At the r²SCAN level, AuCdGa (P-62m, no. 189) shows a cell volume (9 atoms) of 171.3 Å³.
According to r²SCAN, Zr2TaMoC4 (P2/m, no. 10) has a cell volume (8 atoms) of 94.23 Å³.
According to r²SCAN, cubic nickel diphosphide (Pa-3, no. 205) has a cell volume of 160.6 Å³ and a number of atoms in the cell of 12.
According to PBEsol, Ca4IBr7 (Cm, no. 8) has a cell volume of 791.0 Å³ and a number of formula units Z of 2.